r2SCAN+rVV10 run on Cu3MoTe4 in P-43m finished: total spin moment = 1.00 μB/formula unit
HSE12s run on FePt3Zn2 in P4/mmm finished: total spin moment = 4.27 μB/formula unit